{"formula": "IrRuSi2", "sg": "Pmn21", "xc": "PET-OMat-S (machine-learned potential)", "frequency of the lowest Γ-point optical mode (negative values denote imaginary frequencies) [cm^-1]": 95.64}
{"formula": "rubidium hexafluoromanganate(IV) (Rb2MnF6)", "sg": "Fm-3m", "xc": "r²SCAN+U and HSE06", "total (electronic + ionic) dielectric constant": 4.9}